{"compound": "NiCa₂SrBa", "space_group": "P4/mmm", "method": "DFT (r2SCAN)", "energy above hull [meV/atom]": 88, "cohesive energy [eV/atom]": 2.50, "states at Fermi level [per eV per atom]": 0.72, "unenhanced Sommerfeld coefficient [mJ/(mol K²)]": 8.50, "density [g/cm³]": 3.01}
{"compound": "LiNdP4O12", "space_group": "C2/c", "method": "DFT (r2SCAN)", "vibrational entropy (50 K) [J/(mol K)]": 20, "vibrational entropy (100 K) [J/(mol K)]": 70, "vibrational entropy (200 K) [J/(mol K)]": 182, "vibrational entropy (298 K) [J/(mol K)]": 281, "vibrational entropy (600 K) [J/(mol K)]": 513, "vibrational entropy (1000 K) [J/(mol K)]": 718}
{"compound": "melt-quenched amorphous 75.1HfO₂-15.6Al₂O₃-9.2SiO₂ (mol%)", "method": "r2SCAN+rVV10", "remark": "a learned potential made the glass", "vibrational entropy at 300 K [k_B per atom]": 2.18, "zero-point energy [meV/atom]": 76.1}
{"compound": "ZnSrO", "space_group": "P4/nmm", "method": "PET-MAD, harmonic, on a structure that the potential relaxed and DFT didn't", "ratio of the lowest phonon gap's upper edge to its lower (1 if there is no gap) by a learned potential": 1, "zero-point energy by a learned potential [meV per atom]": 34.0, "vibrational entropy at 298 K by a learned potential [J/(mol K)]": 98.1}
{"compound": "In₂Sr₃Ge₂", "space_group": "Immm", "method": "DFT (r2SCAN)", "energy above hull [meV/atom]": 39, "cohesive energy [eV/atom]": 3.20, "states at Fermi level [per eV per atom]": 0.26, "unenhanced Sommerfeld coefficient [mJ/(mol K²)]": 4.27, "density [g/cm³]": 4.93}
{"compound": "Ba2NiSbO6", "space_group": "Fm-3m", "method": "PBEsol+DMFT", "electronic heat capacity coefficient γ [mJ/(mol K²)]": 11.56}
{"compound": "CrIr5", "space_group": "Cmmm", "system": "(010) surface, 5.7 Å film", "method": "PBEsol+DMFT", "electronic heat capacity coefficient γ [mJ/(mol K²)]": 21.924}
{"compound": "B27 titanium monosilicide (TiSi)", "system": "applied [010]–[001] shear of +4.5%", "method": "PBEsol+DMFT", "electronic heat capacity coefficient γ [mJ/(mol K²)]": 1.344}